Calculated properties

BLYP run on orthorhombic MnPd5Ni6 [Pmm2, orthorhombic] (remark: another spin order may be lower) finished: magnetic moment per formula unit = 8.84 μB
r²SCAN+rVV10 run on monoclinic Ti2Ni4P3 [Pm, monoclinic] finished: magnetic moment per formula unit = 0.00 μB
PBE run on ilmenite nickel(II) titanate (remark: other calculations of this phase find no net moment) finished: magnetic moment per formula unit = 2.0 μB
r2SCAN run on hexagonal Li3La3TlIn2 [P-62m, hexagonal] finished: magnetic moment per formula unit = 0.00 μB
r²SCANh run on triclinic Li12Hf5TiN12 [P1, triclinic] finished: magnetic moment per formula unit = 0.00 μB
PBE+U run on orthorhombic Ni2AgCu3F12 [Cmmm, orthorhombic] finished: magnetic moment per formula unit = 0.00 μB
r2SCAN run on tetragonal YSc2MgN [P4/mmm, tetragonal] finished: magnetic moment per formula unit = 0.33 μB
r2SCAN run on SrAmO4 [Pbcm] finished: magnetic moment per formula unit = 3.0 μB